DFT-r2SCAN predicts that CsTiSe2 in C2/c has a cell volume V of 575.2 Å³ and a number of atoms in the cell of 16.

DFT-HSE06 predicts that Ca$_3$SeTe$_2$ in #71 has a cell volume V of 364.2 Å³ and a number of formula units Z of 2.

r²SCAN+SOC predicts that Ga$_2$In$_2$N$_2$PSb in #6 has a cell volume V (8 atoms) of 154.0 Å³.

DFT-PBEsol gives Ag$_2$CuPSe$_4$ in #82 a cell volume V of 361.8 Å³, a number of atoms in the cell of 16 and a volume per atom of 22.61 Å³.